Computed values

Task: estimate the DFT (PBEsol) result for Na2InScSe4 in I-4.
Answer: unit cell volume (Z = 2) 472.8 Å³ and volume per atom 29.55 Å³

Task: estimate the r2SCAN meta-GGA result for barium calcium platinum arsenide (BaCaPtAs₂) in P2₁, no. 4.
Answer: unit cell volume 525.4 Å³, number of formula units Z 4 and volume per atom 26.27 Å³

Q: What does r2SCAN meta-GGA give for hafnium niobium boride (Hf₃Nb₃B₄) in Amm2, no. 38?
A: The unit cell volume (20 atoms) is 271.2 Å³.

Q: What does HSE06 hybrid DFT give for strontium niobium oxide (SrNb₆O₁₆) in Cm, no. 8?
A: The unit cell volume is 595.2 Å³, the number of atoms in the cell is 46 and the volume per atom is 12.94 Å³.

Task: estimate the DFT (PBEsol) result for B20 cobalt monogermanide in P2₁3, no. 198.
Answer: unit cell volume (Z = 4) 95.79 Å³ and volume per atom 11.97 Å³

Q: What does EAM (force field) give for intermetallic FePtAl₂ in P4/mmm, no. 123?
A: The unit cell volume (4 atoms) is 55.89 Å³.

Task: estimate the HSE06 hybrid DFT result for HgBeGe₂P₄ in Fmm2, no. 42.
Answer: unit cell volume 626.8 Å³, number of formula units Z 4 and volume per atom 19.59 Å³

Q: What does PBE0 give for TiRh3 in Pm-3m?
A: The unit cell volume is 55.00 Å³, the number of formula units Z is 1 and the volume per atom is 13.75 Å³.

Q: What does DFT (PBEsol) give for cadmium tin sulfide (CdSnS₂) in P4/mmm, no. 123?
A: The unit cell volume is 85.76 Å³ and the number of atoms in the cell is 4.

Task: estimate the SevenNet-l3i5 (machine-learned potential) result for zirconium molybdenum nitride (ZrMoN₂) in P3̄m1, no. 164.
Answer: unit cell volume (Z = 1) 45.65 Å³ and volume per atom 11.41 Å³

Q: What does vdW-DF2 give for intermetallic Ta₃W₅ in Im3̄m, no. 229?
A: The unit cell volume is 284.1 Å³, the number of atoms in the cell is 16 and the volume per atom is 17.76 Å³.

Task: estimate the WC result for zinc-blende InP in F-43m.
Answer: unit cell volume 203.2 Å³ and number of atoms in the cell 8

Task: estimate the r2SCAN meta-GGA result for ZrNa₂PoO₆ in R3̄, no. 148.
Answer: unit cell volume (hexagonal axes) 384.6 Å³ and number of atoms in the cell 30

Task: estimate the SCAN result for Cd₃MgSeTe₃ in P3m1, no. 156.
Answer: unit cell volume (8 atoms) 263.8 Å³

Task: estimate the SCAN result for indium aluminum oxide (InAlO₃) in R3c, no. 161.
Answer: unit cell volume (hexagonal axes, Z = 6) 304.0 Å³

Task: estimate the r2SCAN meta-GGA result for B1 yttrium nitride.
Answer: unit cell volume (8 atoms) 117.4 Å³ and volume per atom 14.67 Å³

Q: What does DFT (PBEsol) give for intermetallic MgScAgNi in F4̄3m, no. 216?
A: The unit cell volume is 263.4 Å³, the number of formula units Z is 4 and the volume per atom is 16.46 Å³.

Q: What does r2SCAN+rVV10 give for La3YTe6 in R-3c?
A: The unit cell volume (hexagonal axes) is 2000 Å³, the number of atoms in the cell is 60 and the volume per atom is 33.33 Å³.

Task: estimate the r2SCAN+U result for RbFeO₂ (rubidium ferrite) in P2₁, no. 4.
Answer: unit cell volume 454.6 Å³ and number of formula units Z 6

Task: estimate the DFT (PBEsol) result for CoTa2O6 in C2/m.
Answer: unit cell volume (18 atoms) 215.5 Å³ and volume per atom 11.97 Å³

Task: estimate the DFT (PBE) result for yttrium aluminum oxide (YAl₃O₆) in R3, no. 146.
Answer: unit cell volume (hexagonal axes) 296.5 Å³, number of atoms in the cell 30 and volume per atom 9.882 Å³

Task: estimate the DFT (PBEsol) result for intermetallic NbPtCu₃Ni in R3m, no. 160.
Answer: unit cell volume (hexagonal axes) 225.0 Å³, number of atoms in the cell 18 and volume per atom 12.50 Å³

Q: What does DFT (PBE) give for Ba2SrSn3O9 in P4/mmm?
A: The unit cell volume is 214.8 Å³ and the number of atoms in the cell is 15.

Task: estimate the DFT (PBEsol) result for V3Ag2 in I4/mmm.
Answer: unit cell volume 144.9 Å³ and number of formula units Z 2

Task: estimate the r2SCAN+U result for copper cobalt oxide (CuCo₃O₄) in C2/m, no. 12.
Answer: unit cell volume (16 atoms) 155.5 Å³ and volume per atom 9.720 Å³

Q: What does PET-MAD-S 1.6+D3(BJ) (machine-learned potential) give for BiSbSTe₂ in R3m, no. 160?
A: The unit cell volume (hexagonal axes) is 458.3 Å³, the number of formula units Z is 3 and the volume per atom is 30.56 Å³.

Q: What does r2SCAN+rVV10 give for Cd3BeS4 in P-43m?
A: The unit cell volume is 174.8 Å³, the number of atoms in the cell is 8 and the volume per atom is 21.85 Å³.

Task: estimate the DFT (PBEsol) result for potassium zirconium nitride (KZr₂N₃) in I4/mmm, no. 139.
Answer: unit cell volume (Z = 2) 186.0 Å³ and volume per atom 15.50 Å³

Q: What does DFT (PBE) give for τ-Co₂₁Zr₂B₆?
A: The unit cell volume is 1184 Å³ and the number of formula units Z is 4.

Task: estimate the DFT-LDA result for AlNbO₄ (aluminum niobate) in P4̄m2, no. 115.
Answer: unit cell volume 56.97 Å³ and number of formula units Z 1

Task: estimate the r2SCAN meta-GGA result for intermetallic Y₃PdAg₂ in P4/mmm, no. 123.
Answer: unit cell volume 137.9 Å³ and number of formula units Z 1

Q: What does HSE06 hybrid DFT give for La12CoAuIn4 in P-62m?
A: The unit cell volume is 573.9 Å³ and the number of atoms in the cell is 18.